r2SCAN with HSE06 band edges run on tetragonal double perovskite GaO6SbSr2, point defect Sb(Ga) (remark: further charges may be stable) finished: (2+/+) CTL above the VBM = 3.18 eV, (2+/+) CTL below the CBM = 0.05 eV, (+/0) CTL above the VBM = 3.22 eV, donor ionization energy (+/0) = 0.01 eV
r2SCAN meta-GGA run on NSY2 (R-3m) finished: G-modulus = 84.5 GPa, elastic modulus = 207 GPa, Poisson ratio = 0.23, D_calc = 5.24 g/cc, bulk modulus under hydrostatic loading = 126 GPa, Ranganathan–Ostoja-Starzewski anisotropy index = 0.25
r2SCAN+rVV10 shifted to the HSE06 gap run on C24H16HgMn2N4S6Sb2 (P-1) finished: calculated blueshift of the absorption onset from the bandgap = 0.13 eV, absorption threshold for vertical transitions at α = 10 μm⁻¹ = 3.84 eV, absorption coefficient at 589 nm from direct transitions = 0.82 per μm, ideal solar conversion efficiency of a 0.5 micron thick PV cell without phonon-assisted absorption = 18.0 %
r2SCAN meta-GGA run on Mg6Sn2Si (Immm), at 300 K finished: frequency at which the normalised accumulated lattice thermal conductivity reaches 50% = 53 cm-1, frequency at which the normalised accumulated lattice thermal conductivity reaches 90% = 178 cm-1
r2SCAN meta-GGA run on BaInMg (P4/nmm) finished: volume = 34.5 Å³ per atom
r2SCAN meta-GGA run on ordered Cs0.2Na0.8Cl (Immm) (remark: without LO-TO splitting) finished: ω_max(Γ) = 230 cm-1
r2SCAN meta-GGA run on CaCu2O4 (Pmna), temp. 600 K finished: 100 × F_cubic/F_harmonic at classical thermal displacements = 23, 100 × τ_4ph⁻¹/τ_total⁻¹ for heat-carrying modes = 9, percentage contribution of tunneling to thermal conductivity = 9
PBEsol+SOC run on AlMnNb (P63/mmc) finished: calculated band gap Eg = 0.00 eV